Computed values

With DFT (LDA), we obtain for GST (Ge2Sb2Te5) in No. 8 a unit cell volume (Z = 2) of 528.1 Å³.

Calculations on PdAu2O4 in No. 83 with DFT-PBEsol yield a unit cell volume of 108.1 Å³ and a number of atoms in the cell of 7.

With MS-B86bl, we obtain for Rb2LiMnH6 in No. 164 a unit-cell volume of 160.4 Å³ and a number of formula units Z of 1.

Calculations on Ni2Si3 in P-3m1 with DFT (LDA) yield a unit cell volume of 60.80 Å³ and a number of formula units Z of 1.

Calculations on NaCa12Sn4SbTe18 in No. 8 with DFT-r2SCAN yield a volume of the conventional unit cell of 2346 Å³ and a number of formula units Z of 2.

Calculations on AgAs in No. 164 with DFT-PBEsol yield a volume of the unit cell of 85.17 Å³ and a number of formula units Z of 2.

Calculations on FrCaAsO4 in No. 11 with DFT-r2SCAN yield a unit cell volume of 268.7 Å³ and a number of atoms in the cell of 14.

With DFT-PBE, we obtain for CsCl-type sodium chloride a cell volume (Z = 1) of 43.05 Å³.

With DFT-r2SCAN, we obtain for Cs4Li4SeS3 in No. 8 a unit-cell volume of 869.3 Å³ and a number of formula units Z of 2.

With PET-OMAD-S (machine-learned potential), we obtain for Sc2CdS4 in I-42d a unit cell volume of 569.0 Å³, a number of atoms in the cell of 28 and a volume per atom of 20.32 Å³.

With DFT-r2SCAN, we obtain for ZnMoN2 in No. 186 a unit cell volume of 84.00 Å³ and a number of formula units Z of 2.

With PET-OMAD-S (machine-learned potential), we obtain for KVSO6 in No. 19 a volume of the conventional unit cell (36 atoms) of 509.7 Å³ and a volume per atom of 14.16 Å³.

With r2SCAN+rVV10, we obtain for Er2GaSi in Pmc21 a unit cell volume of 172.7 Å³, a number of atoms in the cell of 8 and a volume per atom of 21.59 Å³.

With DFT-r2SCAN, we obtain for Ca3Pd13 in Im-3m a volume of the conventional unit cell (32 atoms) of 528.3 Å³.

With r2SCAN+D4, we obtain for silicon disulfide (SiS2) in No. 154 a volume of the conventional unit cell (Z = 3) of 190.6 Å³.

Calculations on GeSiC2 in No. 186 with PET-OMat-S+D3(BJ) (machine-learned potential) yield a cell volume V (8 atoms) of 88.61 Å³.